DFT results

Q: What does PBEsol+DMFT give for GaMnZrC in No. 187?
A: The highest long-lived on-site d-electron moment in the paramagnetic (PM) phase is 0.967 μ_B, the largest instantaneous d-shell magnetic moment is 2.134 μ_B and the quasiparticle mass renormalization is 1.899.

Q: What does PBEsol+DMFT give for Y3Pd2Mg in P4/mmm?
A: The highest long-lived on-site d-electron moment in the paramagnetic (PM) phase is 0.020 μ_B, the largest instantaneous d-shell magnetic moment is 0.753 μ_B and the quasiparticle mass renormalization is 1.005.

Task: estimate the PBEsol+DMFT result for Ga5MnZr in No. 123.
Answer: highest long-lived on-site d-electron moment in the paramagnetic (PM) phase 1.045 μ_B and largest instantaneous d-shell magnetic moment 2.152 μ_B

Q: What does PBEsol+DMFT give for InCuCoSc in No. 216?
A: The highest long-lived on-site d-electron moment in the paramagnetic (PM) phase is 0.863 μ_B and the largest instantaneous d-shell magnetic moment is 1.553 μ_B.

Task: estimate the PBEsol+DMFT result for Nb3Ge (triniobium germanide) in No. 63.
Answer: highest long-lived on-site d-electron moment in the paramagnetic (PM) phase 0.104 μ_B, largest instantaneous d-shell magnetic moment 1.734 μ_B and quasiparticle mass renormalization 1.111

Q: What does PBEsol+DMFT give for TiYH6 in No. 225?
A: The highest long-lived on-site d-electron moment in the paramagnetic (PM) phase is 1.009 μ_B and the largest instantaneous d-shell magnetic moment is 1.495 μ_B.

Task: estimate the PBEsol+DMFT result for a neutral S-on-Ge antisite defect in CrCuGeS4 in No. 12 (28-atom host supercell).
Answer: highest long-lived on-site d-electron moment in the paramagnetic (PM) phase 3.025 μ_B and largest instantaneous d-shell magnetic moment 3.259 μ_B

Task: estimate the PBEsol+DMFT result for a (110)-oriented surface of Al2FeSc in No. 123 (8.3-Å-thick slab).
Answer: highest long-lived on-site d-electron moment in the paramagnetic (PM) phase 2.013 μ_B and largest instantaneous d-shell magnetic moment 2.364 μ_B

Q: What does PBEsol+DMFT give for Fe2La3O3P2 in No. 139?
A: The highest long-lived on-site d-electron moment in the paramagnetic (PM) phase is 0.232 μ_B, the largest instantaneous d-shell magnetic moment is 1.571 μ_B and the quasiparticle mass renormalization is 1.260.

Q: What does PBEsol+DMFT give for In3NiCu in No. 156 (lattice fixed to that of PdNiIn3)?
A: The highest long-lived on-site d-electron moment in the paramagnetic (PM) phase is 0.032 μ_B, the largest instantaneous d-shell magnetic moment is 0.941 μ_B and the quasiparticle mass renormalization is 1.100.

Q: What does PBEsol+DMFT give for a thin film exposing the (100) face of NiPt2W (~10 Å thick ({110} of the parent tetragonal lattice), outermost Ni replaced by Mn)?
A: The highest long-lived on-site d-electron moment in the paramagnetic (PM) phase is 3.855 μ_B and the largest instantaneous d-shell magnetic moment is 3.957 μ_B.

Task: estimate the PBEsol+DMFT result for CrV2S4 in P-1.
Answer: highest long-lived on-site d-electron moment in the paramagnetic (PM) phase 2.768 μ_B and largest instantaneous d-shell magnetic moment 3.091 μ_B

Task: estimate the PBEsol+DMFT result for a neutral Ir vacancy defect (next to 7 Hf and 4 Ir) in RhIr5Hf6 in No. 2 (24-atom host supercell).
Answer: highest long-lived on-site d-electron moment in the paramagnetic (PM) phase 0.054 μ_B and largest instantaneous d-shell magnetic moment 1.222 μ_B

Task: estimate the PBEsol+DMFT result for VZr8 in No. 139 (biaxially strained by +3% in the (001) plane).
Answer: highest long-lived on-site d-electron moment in the paramagnetic (PM) phase 1.492 μ_B, largest instantaneous d-shell magnetic moment 2.373 μ_B and quasiparticle mass renormalization 1.433

Q: What does PBEsol+DMFT give for VW3N4 in No. 42?
A: The highest long-lived on-site d-electron moment in the paramagnetic (PM) phase is 0.236 μ_B, the largest instantaneous d-shell magnetic moment is 1.749 μ_B and the quasiparticle mass renormalization is 1.135.

Q: What does PBEsol+DMFT give for VMoW2Te8 in No. 156?
A: The highest long-lived on-site d-electron moment in the paramagnetic (PM) phase is 0.781 μ_B and the largest instantaneous d-shell magnetic moment is 2.009 μ_B.

Q: What does PBEsol+DMFT give for an Au substitutional on Ag in AgPd6Hf in No. 123 (sublattice concentration 1/4)?
A: The highest long-lived on-site d-electron moment in the paramagnetic (PM) phase is 0.035 μ_B and the largest instantaneous d-shell magnetic moment is 0.604 μ_B.